Computed values

Crystal; Symmetry; Case; observed; Functional; Result
tetragonal Zr2Ga; I4/mcm, no. 140; -; -; r2SCAN meta-GGA; "absorption of a small sphere in water (400 to 700 nm) 18 μm²/μm³; absorption of a small sphere in water (700 to 1350 nm) 6.8 μm²/μm³"
rhombohedral Sb2Se3; R-3m, no. 166; ISPIN = 1; Sb2Se3 (Pnma): formation enthalpy = -0.265 eV/atom (298 K, high-temperature calorimetry); r2SCAN+rVV10; formation energy -0.27 eV per atom
orthorhombic Hf2Zr2CN3; Pmmm, no. 47; -; -; AM05; calculated band gap 0.00 eV
tetragonal KNpF8; P4/nmm, no. 129; -; -; r2SCAN meta-GGA; "calculated least direct gap 2.11 eV; calculated band gap with spin-orbit coupling 1.47 eV"
orthorhombic BaIn2Ga4; Immm, no. 71; -; -; r2SCAN meta-GGA; "unscreened plasma energy of free electrons 4.73 eV; least unscreened plasma energy over polarisations 3.26 eV; lowest plasmon 11.88 eV; plasmonic quality −ε1/ε2 at 633 nm 0.11; sunlight absorbed by an opaque piece 36 %; daylight through a 10 nm film 14 %"
hexagonal Ti5In; P-62m, no. 189; +1% (0001) biaxial strain; -; SevenNet-l3i5 (machine-learned potential); lowest optical phonon at the zone centre (negative if imaginary) 62.74 cm⁻¹
TaSi2(0001)/NbAs(001) interface; -; -; -; r2SCAN+rVV10; shortest distance across 2.58 Å
tetragonal MnNiAl2; P4/mmm, no. 123; point defect V_Mn^{0}, Mn-rich limit; -; r2SCAN meta-GGA; formation energy 1.28 eV